Simulation summary

| crystal | space group | case | method | remark | result |
|---|---|---|---|---|---|
| NaPt₅Ge₂ | Immm, #71 | - | DFT-r2SCAN | - | V_zz(Na) 0.65 ×10²¹ V/m²; Na quadrupolar asymmetry parameter η_Q 0.29; Na quadrupolar coupling constant C_Q (absolute value) 1.63 MHz; highest-frequency Na NQR line 0.828 MHz; V_zz(Ge) 10.2 ×10²¹ V/m²; Ge quadrupolar asymmetry parameter η_Q 0.73 |
| CsAgPSe₃ | P2₁/c, #14 | - | r2SCAN+rVV10 | - | maximum phonon frequency 467 1/cm; highest longitudinal-optic mode frequency at the Brillouin zone centre 463 1/cm; centroid of the phonon DOS 152 1/cm; T_D derived from the average phonon frequency 291 K; maximum phonon gap 129 1/cm; E_ZPE 28.2 meV/atom |
| BaTb2NiO5 | Immm | - | DFT-r2SCAN | - | T_MF (4f moments excluded) 270 K; Curie–Weiss temperature excluding 4f moments -255 K |
| Au₂InSn | P-6m2, #187 | (3,3) superlattice | DFT-r2SCAN | - | density of states within about 0.4 eV of the Fermi energy 0.340 states/eV per atom |
| TaVMoRu | P4mm, #99 | - | DFT-r2SCAN | - | V_zz(Ta) 2.62 ×10²¹ V/m²; Ta quadrupolar asymmetry parameter η_Q 0.00; Ta quadrupolar coupling constant C_Q (absolute value) 201 MHz; highest-frequency Ta NQR line 43.0 MHz; V_zz(V) -0.49 ×10²¹ V/m²; V quadrupolar asymmetry parameter η_Q 0.00 |
| CaPd₆In₆ | Immm, #71 | - | PET-MAD-S 1.6 (machine-learned potential) | - | bulk modulus B 92 GPa |
| Na2SrPuBr8 | P2/m | - | r2SCAN+rVV10 | - | absolute local spin moment on Pu including SOC 3.83 μB |
| UHf2S6 | C2/m | - | r2SCAN+rVV10 | - | formation energy per atom -1.7 eV per atom |
| CeFe₄As₁₂ | Im-3, #204 | - | DFT-r2SCAN | - | net spin moment 0.0 μB/atom |
| Hf₃Pt₄Bi₂Sb₂ | I-42m, #121 | - | DFT-r2SCAN | - | formation energy per atom -0.8 eV per atom |
| Mn₁₂O₇F₁₇ | P1, #1 | - | r2SCAN+U | - | m_h* along [1−10] 0.78 m₀ |
| LT-TiPtGe | - | As incorporated on the Ge sublattice (AsGe) | DFT-HSE06 | further charges may be stable | (+1/0) level relative to the valence band maximum 1.40 eV; (+1/0) level's depth below the conduction band minimum 0.23 eV |